[r2SCAN+rVV10 with HSE06 band edges] P4/mmm TiAl(001)/Ia3̄ Sc₂O₃(110) interface (remark: this method failed a lab check: a barrier's change between two metals on one substrate): electron barrier = 1.16 eV, hole barrier = 4.52 eV
[r2SCAN with HSE06 band edges] TaIr on Si(001) (remark: this method failed its lab check): electron barrier = 0.55 eV, hole barrier = 0.57 eV
[r2SCAN+rVV10 with HSE06 band edges] R3̄m PtTe(0001)/P4₂/nmc ZrO₂(001) interface (remark: this method failed a lab check: a barrier's change between two metals on one substrate): electron barrier = 2.30 eV, hole barrier = 3.39 eV
[r2SCAN+rVV10 with HSE06 band edges] Fm-3m Ag(111) on Cmce FeSi2(201) (remark: this method failed a lab check: a barrier's change between two metals on one substrate): electron barrier = 1.14 eV, hole barrier = 0.484 eV
[r2SCAN+rVV10 with HSE06 band edges] I4₁/amd YSi₂(101)/Pnma Ca₂Sn(001) interface (remark: this method failed a lab check: a barrier's change between two metals on one substrate): electron barrier = 0.483 eV, hole barrier = -0.103 eV
[r2SCAN with HSE06 band edges] VB/GaAs(001) contact (remark: this method failed its lab check): electron barrier = 0.65 eV, hole barrier = 0.58 eV
[r2SCAN+rVV10 with HSE06 band edges] Pm3̄m ErMg(100)/P4̄3m Cu₃NbSe₄(100) interface (remark: this method failed a lab check: a barrier's change between two metals on one substrate; 4f levels left out): electron barrier = 0.89 eV, hole barrier = 1.26 eV
[r2SCAN+rVV10 with HSE06 band edges] Fm3̄m Ag(110)/C2/c LiTa₃O₈(110) interface (remark: this method failed a lab check: a barrier's change between two metals on one substrate): electron barrier = 0.196 eV, hole barrier = 4.71 eV
[r2SCAN with HSE06 band edges] ZrC/InGaAs₂(110) contact (remark: this method failed a lab check: a barrier's change between two contacts on one III–V crystal; this method failed a lab check: a barrier's change between two nitrides or other such compounds on Si or Ge): electron barrier = -0.19 eV, hole barrier = 0.71 eV
[r2SCAN+rVV10 with HSE06 band edges] P3121 IrGe4(0001) on R-3c Al2O3(01-12) (remark: this method failed a lab check: a barrier's change between two metals on one substrate): electron barrier = 4.01 eV, hole barrier = 4.19 eV
[r2SCAN with hybrid band edges] GaP/amorphous SiO₂ interface (remark: a learned potential made the glass; this method failed its lab check): electron barrier = 3.518 eV, hole barrier = 4.075 eV
[r2SCAN+rVV10 with HSE06 band edges] Fm3̄m Pt(100)/P3̄m1 La₂O₂Se(011̄1) interface (remark: this method failed a lab check: a barrier's change between two metals on one substrate): electron barrier = 2.04 eV, hole barrier = 1.22 eV
[r2SCAN+rVV10 with HSE06 band edges] R32 Ni₃S₂(011̄2)/Cmm2 V₂MoO₈(010) interface (remark: this method failed a lab check: a barrier's change between two metals on one substrate): electron barrier = -0.06 eV, hole barrier = 2.01 eV
[r2SCAN+rVV10 with HSE06 band edges] Fm-3m Ag(100) on I-42m Cu2ZnSiTe4(001) (remark: this method failed a lab check: a barrier's change between two metals on one substrate): electron barrier = 0.357 eV, hole barrier = 0.521 eV
[r2SCAN+rVV10 with HSE06 band edges] Ir(001)/polar orthorhombic hafnia-structured HfO₂(210) interface: electron barrier = 3.26 eV
[HSE06] Si_Ga substitutional defect at the interface between NiAl(001) and GaAs(001), 1.56 × 10¹⁴ atoms per square centimeter (remark: a lone dopant may differ; an idealized interface; the same calculation in r2SCAN failed its lab check on Si and Ge): electron barrier = 0.28 eV, hole barrier = 1.07 eV